Calculated properties

At the r²SCAN+U level, monoclinic RaMn(PO4)2 [C2/m] shows a largest sphere-integrated spin magnetic moment of 2.55 Bohr magnetons.